Computed values

When Cr2NiIr9 (space group P4/mmm) is calculated with DFT-r2SCAN, the unit cell volume (Z = 1) is 164.2 Å³.
We ran r2SCAN+rVV10 on tetragonal YSi<sub>2</sub>TaO<sub>8</sub> (space group I-4, no. 82) and found that its unit cell volume (Z = 2) is 236.9 Å³.
When tetragonal IrIn<sub>2</sub> (space group I4/mcm, no. 140) is calculated with DFT-r2SCAN, the unit cell volume is 240.9 Å³, the number of formula units Z is 4 and the volume per atom is 20.07 Å³.
We ran MACE-MPA-0 (machine-learned potential) on tetragonal CoIn<sub>6</sub> (space group P4/mmm, no. 123) and found that its unit cell volume (Z = 1) is 166.3 Å³.
When HfNbSi4 (space group P6222) is calculated with DFT-r2SCAN, the unit cell volume is 274.0 Å³ and the number of formula units Z is 3.
We ran SevenNet-0+D3(BJ) (machine-learned potential) on monoclinic SiH<sub>2</sub>Br<sub>2</sub> (space group C2/c, no. 15) and found that its unit cell volume is 895.5 Å³ and its number of formula units Z is 8.
When rhombohedral Mg<sub>3</sub>Zn<sub>2</sub>S<sub>3</sub>Se<sub>2</sub> (space group R3m, no. 160) is calculated with DFT (LDA), the unit cell volume (hexagonal axes) is 666.2 Å³ and the number of atoms in the cell is 30.
When HfSn3O8 (space group P-4m2) is calculated with DFT-r2SCAN, the unit cell volume (Z = 1) is 164.9 Å³.
We ran GFN1-xTB (tight binding) on InGa5As6 (space group P31m) and found that its unit cell volume is 289.5 Å³ and its number of formula units Z is 1.
We ran DFT-HSE06 on tetragonal Ag<sub>2</sub>AlBO<sub>4</sub> (space group I-4, no. 82) and found that its unit cell volume is 174.3 Å³ and its number of atoms in the cell is 16.
We ran DFT-r2SCAN on rhombohedral AlCrF<sub>6</sub> (space group R-3, no. 148) and found that its unit cell volume (hexagonal axes) is 268.8 Å³ and its number of formula units Z is 3.
When monoclinic BaSeAsPO<sub>8</sub> (space group Cm, no. 8) is calculated with DFT-PBEsol, the unit cell volume is 346.8 Å³ and the number of formula units Z is 2.